Simulation summary

Crystal, Symmetry, Functional, Remark, Net moment per formula unit [μB]
SnNi2MnN, P4/mmm, PBEsol+SOC, another spin order may be lower, 2.25
VCrCo2Si2, Pmc21, r2SCAN, -, 0.00
Co2Rh4ZnGa, R-3m, PBE, -, 6.6
Nb3Lu6C8, P-31m, r2SCAN, -, 0.87
MnZn6O8, Fm-3m, r2SCAN, another spin order may be lower, 3.0
FeSbO4, I41md, r2SCAN+U, -, 0.00
AgGdOSe, P4/nmm, HSE06, another spin order may be lower, 7.0
LaRhTeO6, P-31c, r2SCAN, -, 0.00
TaTe4, P4/ncc, r2SCAN, -, 0.00
Lu2O(OH)4, P21, r2SCAN+D4, -, 0.00
chalcopyrite InAlAs2, I-42d, r2SCAN+rVV10, -, 0.00
HgCa3O4, Pmmn, r2SCAN, -, 0.00
GaKTe2, I4/mcm, r2SCAN+rVV10, -, 0.00
Ni4LaAs2, P42/mnm, r2SCAN, the magnetic order is undecided, 0.57
Cu3Ba2O5, Imm2, r2SCAN, -, 0.00
Pb3Ti5, Cmcm, r2SCAN, -, 0.00
CuMn2V3P6O24, P1, HSE06, the magnetic order is undecided, 0.00
Ni2FeAlC, P4/mmm, PBEsol+SOC, another spin order may be lower, 1.03
kappa-phase Mo4Zr9O3, -, HSE06, -, 0.00
Ta3ScN6, P6322, r2SCAN, -, 0.00
Al4V2Sc, I4/mmm, r2SCAN, -, 0.00
K2S3, Cmc21, HSEsol, -, 0.00
Mg14ScY, P4/mmm, r2SCAN, -, 0.00
Bi4RuMn, P2/m, vdW-DF-cx, another spin order may be lower, 2.89
Co2GeO6, C2/m, r2SCAN, -, 0.00
Mn2InCuO6, C2/c, r2SCAN, -, 0.00
InNi2Ce2, P4/mbm, r2SCAN, -, 0.00
IrMn, I41/amd, r2SCAN, -, 0.00
Pt2NiZnO6, Cmmm, r2SCAN, -, 0.00
CrAg2F6, P321, r2SCAN, -, 2.00
MnSr2S3, Pnma, r2SCAN, -, 0.00
Mg6As, P4/mmm, r2SCAN, -, 0.00